Calculated properties

Task: estimate the r2SCAN+U result for Ba2CoTaO6 [Immm].
Answer: net spin moment 0.00 μB/atom

Q: What does r2SCAN meta-GGA give for Fr3Na(O2)4 [I-42m]?
A: The net spin moment is 0.00 μB/atom.

Task: estimate the r2SCAN+rVV10 result for GaAl3Sb2As2 [C2].
Answer: net spin moment 0.00 μB/atom

Task: estimate the AM05 result for Ta2TiWCo8 [P-4m2] (remark: doubtful: the result may owe much to the strain of another method's geometry).
Answer: net spin moment 0.31 μB/atom